r2SCAN gives Sc3TiAl8 [R3m] a Sc 3d PDOS at E_F (states/eV/Sc atom) of 0.74, a Ti 3d PDOS at E_F (states/eV/Ti atom) of 1.12 and an Al 3p PDOS at E_F (states/eV/Al atom) of 0.13. r2SCAN predicts that LiSrMgSn2 [I-4m2] has a Sr 4d PDOS at E_F (states/eV/Sr atom) of 0.20, a Sn 5s PDOS at E_F (states/eV/Sn atom) of 0.016 and a Sn 5p PDOS at E_F (states/eV/Sn atom) of 0.42. r2SCAN predicts that orthorhombic AlMnNb [Imma, No. 74] has a Nb 4d PDOS at E_F (states/eV/Nb atom) of 0.39, a Mn 3d PDOS at E_F (states/eV/Mn atom) of 0.38 and an Al 3p PDOS at E_F (states/eV/Al atom) of 0.11. r2SCAN gives triclinic Nb₂TaTi₄ [P1̄, No. 2] a Ti 3d PDOS at E_F (states/eV/Ti atom) of 1.42, a Ta 5d PDOS at E_F (states/eV/Ta atom) of 0.86 and a Nb 4d PDOS at E_F (states/eV/Nb atom) of 0.97. r2SCAN gives orthorhombic AgNi₂La₄ [Cmcm, No. 63] a La 5d PDOS at E_F (states/eV/La atom) of 0.95, a La 4f PDOS at E_F (states/eV/La atom) of 0.095, a Ni 3d PDOS at E_F (states/eV/Ni atom) of 0.17 and an Ag 4d PDOS at E_F (states/eV/Ag atom) of 0.034. r2SCAN predicts that orthorhombic Ga₅AuSr₂ [Cmcm, No. 63] has a Sr 4d PDOS at E_F (states/eV/Sr atom) of 0.38, an Au 5d PDOS at E_F (states/eV/Au atom) of 0.065, a Ga 4s PDOS at E_F (states/eV/Ga atom) of 0.052 and a Ga 4p PDOS at E_F (states/eV/Ga atom) of 0.28. r2SCAN gives tetragonal SnZrRu₂ [P4/mmm, No. 123] a Ru 4d PDOS at E_F (states/eV/Ru atom) of 0.17, a Zr 4d PDOS at E_F (states/eV/Zr atom) of 0.015, a Sn 5s PDOS at E_F (states/eV/Sn atom) of 0.004 and a Sn 5p PDOS at E_F (states/eV/Sn atom) of 0.015. r2SCAN predicts that monoclinic RhScY [P2₁/m, No. 11] has an Y 4d PDOS at E_F (states/eV/Y atom) of 1.26, a Sc 3d PDOS at E_F (states/eV/Sc atom) of 0.89 and a Rh 4d PDOS at E_F (states/eV/Rh atom) of 0.30. r2SCAN gives orthorhombic Fe₁₀ZrY [Pmmm, No. 47] an Y 4d PDOS at E_F (states/eV/Y atom) of 0.38, a Zr 4d PDOS at E_F (states/eV/Zr atom) of 0.41 and a Fe 3d PDOS at E_F (states/eV/Fe atom) of 0.47. r2SCAN gives monoclinic Sn₅In₁₂Mg₂ [C2/m, No. 12] an In 5s PDOS at E_F (states/eV/In atom) of 0.10, an In 5p PDOS at E_F (states/eV/In atom) of 0.34, a Sn 5s PDOS at E_F (states/eV/Sn atom) of 0.074 and a Sn 5p PDOS at E_F (states/eV/Sn atom) of 0.43. r2SCAN predicts that orthorhombic In₃Nb₂Ti₃ [Immm, No. 71] has a Ti 3d PDOS at E_F (states/eV/Ti atom) of 0.83, a Nb 4d PDOS at E_F (states/eV/Nb atom) of 0.73, an In 5s PDOS at E_F (states/eV/In atom) of 0.014 and an In 5p PDOS at E_F (states/eV/In atom) of 0.15. r2SCAN gives tetragonal In₇Ba₂Ge [P4̄m2, No. 115] a Ba 5d PDOS at E_F (states/eV/Ba atom) of 0.19, an In 5s PDOS at E_F (states/eV/In atom) of 0.039, an In 5p PDOS at E_F (states/eV/In atom) of 0.20, a Ge 4s PDOS at E_F (states/eV/Ge atom) of 0.10 and a Ge 4p PDOS at E_F (states/eV/Ge atom) of 0.35.